First-principles data

| crystal | space group | system | functional | remark | result |
|---|---|---|---|---|---|
| Li4CrNbTe2O12 | P1 | - | r2SCAN shifted to the HSE06 gap | - | refractive index at 589 nm (nearly perpendicular to the bc plane) 2.07; refractive index at 589 nm (at 46° from b) 2.08; refractive index at 589 nm (at 42° from c) 2.11 |
| EuFeTeO6 | P-31c | at 600 kelvin | r2SCAN+U | - | lattice thermal conductivity 3.0 W/(m K); isotopically pure lattice thermal conductivity 3.1 W/(m K); lattice thermal conductivity in 100 nm grains 2.6 W/(m K); lattice thermal diffusivity 1.0 mm²/s; isochoric heat capacity 2.97 MJ/(m³ K); heat capacity weighted anharmonic linewidth percent of frequency 3.1 |
| ordered Cd0.75Zn0.25O | Pmn2_1 | hydrogen interstitial defect, in the growth regime where the defect forms most readily | r2SCAN with HSE06 band edges | - | formation energy with Fermi level at valence band top (charge +1) -1.01 eV |
| AgTaS3 | Cmcm | tantalum-on-silver antisite defect | r2SCAN with HSE06 band edges | further charges may be stable | unpaired electrons (charge +1) 1 |
| Cu2MgSnTe4 | I-4 | copper vacancy, on the 2c site with fractional coordinates (0, 0.5, 0.25) | r2SCAN+rVV10 with HSE06 band edges | - | transition level above valence band (0/-1) 0.05 eV; transition level below conduction band (0/-1) 0.66 eV |
| Dy3CoGaSe7 | P63 | - | DFT (r2SCAN) | - | volume 23 Å³/atom |
| Y5Ga6 | Cmmm | - | DFT (r2SCAN) | - | states at the Fermi level per eV per atom of its element (Y 4d) 0.76; states at the Fermi level per eV per atom of its element (Ga 4s) 0.008; states at the Fermi level per eV per atom of its element (Ga 4p) 0.22 |
| LiSc3Ru2 | P4/mmm | - | DFT (r2SCAN) | - | plasma frequency 4.45 eV; rms Fermi velocity 5.40 ×10⁵ m/s; resistivity times mean free path 14.4 ×10⁻¹⁶ Ω m²; lowest plasma frequency 3.89 eV; highest plasma frequency 5.40 eV; resistivity times mean free path along best axis 10.4 ×10⁻¹⁶ Ω m² |